DFT results

Task: estimate the PBE result for FeCrBAs (Pmn21, No. 31).
Answer: unit cell volume (8 atoms) 91.43 Å³

Q: What does PET-OMATPES (a learned potential that was trained on r²SCAN), at its own relaxed structure and not DFT's give for Os2La (P63/mmc, No. 194)?
A: The unit cell volume is 231.0 Å³ and the number of atoms in the cell is 12.

Q: What does r2SCAN give for strontium aluminum fluoride (C2/c, No. 15)?
A: The unit cell volume is 407.7 Å³ and the number of formula units Z is 4.

Task: estimate the MACE-MPA-0+D3(BJ) (machine-learned potential) result for Hf2S3Se (Cm, No. 8) (remark: doubtful: it relaxed to a cell whose proportions differ from the given one's by over 8%).
Answer: unit cell volume 294.4 Å³, number of formula units Z 2 and volume per atom 24.53 Å³

Task: estimate the r2SCAN result for Ag4Cu4Ru (I4/mmm, No. 139).
Answer: unit cell volume (18 atoms) 260.3 Å³

Q: What does r2SCAN give for Sn3Y5 (P63/mcm, No. 193)?
A: The unit cell volume (Z = 2) is 458.1 Å³ and the volume per atom is 28.63 Å³.

Task: estimate the LDA result for H3CdSBr3 (P1, No. 1).
Answer: unit cell volume (8 atoms) 165.6 Å³

Q: What does r2SCAN give for Tm2CO (C2/c, No. 15)?
A: The unit cell volume is 457.6 Å³ and the number of atoms in the cell is 32.

Task: estimate the r2SCAN result for Sc6C2OS3 (C2/m, No. 12).
Answer: unit cell volume (Z = 2) 355.9 Å³

Q: What does r2SCAN give for BeHg2CdS4 (Cm, No. 8)?
A: The unit cell volume is 359.1 Å³ and the number of atoms in the cell is 16.

Task: estimate the r2SCAN result for ScSbO4 (Pnc2, No. 30).
Answer: unit cell volume (12 atoms) 139.3 Å³ and volume per atom 11.61 Å³

Q: What does PBE give for perovskite potassium magnesium fluoride?
A: The unit cell volume (Z = 1) is 66.75 Å³ and the volume per atom is 13.35 Å³.

Q: What does r2SCAN give for ZrHfN2 (C2, No. 5)?
A: The unit cell volume is 376.9 Å³ and the number of formula units Z is 8.

Task: estimate the PBEsol result for Al3Zn2CoY3 (P-62m, No. 189).
Answer: unit cell volume (9 atoms) 170.5 Å³ and volume per atom 18.95 Å³

Q: What does PBEsol give for HfSn (R-3m)?
A: The unit cell volume (hexagonal axes) is 129.6 Å³, the number of atoms in the cell is 6 and the volume per atom is 21.60 Å³.

Q: What does r²SCAN+rVV10 give for ScLa3As4 (P63/mmc, No. 194)?
A: The unit cell volume is 437.0 Å³, the number of formula units Z is 2 and the volume per atom is 27.31 Å³.